Calculated properties

DFT-r2SCAN run on CsK2Al3F12 [R-3m, rhombohedral] finished: energy above the convex hull = 64 meV per atom, crystal binding energy relative to isolated atoms = 4.91 eV per atom, mass per unit volume = 3.21 g/cm^3
r2SCAN with HSE06 band edges run on monoclinic HfO2 [P21/c], interstitial Cu (remark: further charges may be stable) finished: ZPL energy for electron capture by the +2 charge state = 3.40 eV, dFC (electron capture, initial charge state +2) = 1.27 eV, emission peak energy for radiative electron capture in charge state +2 = 2.13 eV, emission FWHM at 300 K for electron capture in charge state +2 = 0.70 eV
r2SCAN+rVV10 run on non-crystalline Sb0.23Te0.66Se0.11 (remark: a learned potential made the glass) finished: mass density ρm = 5.822 g/cm^3, Young's modulus = 21.783 GPa, ⟨CN⟩ = 2.543, average nearest-neighbor bond length = 2.855 Å, formation energy per atom (E_form) = 0.016 eV per atom
DFT-r2SCAN run on amorphous La54Ga10Ti5Te31 oxide (remark: a learned potential made the glass) finished: static dielectric constant ε0 = 19.305
DFT-PBEsol run on BaHfTi2N4 [P4/nmm] finished: bulk modulus K = 142 GPa
r2SCAN+D3(BJ) run on ZrAs2O6F2 [P-3m1], at 4 GPa finished: volume = 12.4 A^3/atom
DFT-r2SCAN run on Pd5Au2In [I4/mmm] finished: elastic stiffness constant C11 = 202 GPa, elastic stiffness constant C12 = 139 GPa, elastic stiffness constant C13 = 152 GPa, elastic stiffness constant C33 = 202 GPa, elastic stiffness constant C44 = 73.8 GPa, elastic stiffness constant C66 = 47.1 GPa
DFT-r2SCAN run on Pt2AgAu9 [P4/mmm] finished: Fermi-level DOS including spin-orbit effects = 0.39 per eV per atom